First-principles data

At the r²SCAN level, USiB (Pnma) shows a cell volume (Z = 4) of 179.4 Å³.
According to r²SCAN, Ga$_{2}$PAs (P2$_{1}$/m) has a unit-cell volume of 173.6 Å³ and a number of formula units Z of 2.
At the GFN1-xTB (tight binding) level, Sn$_{3}$Si$_{7}$ (I$\bar{4}$m2) shows a volume of the conventional unit cell (20 atoms) of 499.1 Å³.
At the PET-OMAD-S (machine-learned potential) level, MgTi$_{5}$ (P$\bar{6}$m2) shows a volume of the conventional unit cell (6 atoms) of 104.6 Å³.
According to r2SCAN+rVV10, KCa$_{2}$BiCl$_{8}$ (P2/m) has a unit cell volume of 350.8 Å³ and a number of atoms in the cell of 12.
According to r2SCAN+rVV10, KNbOBr$_{2}$Cl$_{2}$ (C2) has a unit cell volume of 361.2 Å³, a number of formula units Z of 2 and a volume per atom of 25.80 Å³.
According to PBEsol, wurtzite GaP has a unit cell volume (4 atoms) of 82.46 Å³ and a volume per atom of 20.62 Å³.
At the r2SCAN+rVV10 level, Te$_{6}$BrCl$_{2}$ (Cm) shows a volume of the unit cell of 1165 Å³, a number of atoms in the cell of 36 and a volume per atom of 32.37 Å³.